Computed values

r2SCAN0 gives SmAlO3 [Pnma] (remark: of the electrons alone, at long wavelengths) a n of 1.94 and a birefringence Δn of 0.0322.

HSE06 gives the neutral oxygen vacancy (4-fold site) in BaSrAl4O8 [P-31m, trigonal] (42-site supercell) an average nearest-neighbor outward relaxation at the defect site of -0.106 Å and a max. displacement of host atoms of 0.126 Å.

r²SCAN predicts that the (10-10) face of ScRuGe [P-62m, hexagonal] (top layer Sc, then Ge) has a specific surface energy of 2.14 J/m².

r²SCAN predicts that LaMg2AuGe [I4mm] has an ε2^inter(0.5 eV) of 15, an ε2^inter(0.75 eV) of 11, an ε2^inter(1 eV) of 38, an ε2^inter(1.25 eV) of 25, an ε2^inter(1.5 eV) of 27 and an ε2^inter(2 eV) of 26.

r²SCAN gives CoIrAl2 [P4/mmm, tetragonal] a R(450 nm) of 40 %, a R(550 nm) of 44 %, a R(633 nm) of 48 % and a R(650 nm) of 48 %.

r2SCAN+rVV10 predicts that La6CP2S3 [C2/m] has a nearest-neighbour La–C distance of 2.74 Å, a nearest-neighbour La–P distance of 2.93 Å and a nearest-neighbour La–S distance of 2.94 Å.

EAM (force field) predicts that ZrAgCu4 [F-43m] has a V/N of 13.8 Å3/atom.

r²SCAN predicts that AuCu3-type YSn3 [Pm-3m] has a ρ(300 K) for 8 nm × 8 nm wire from r2SCAN of 39.7 micro-ohm cm.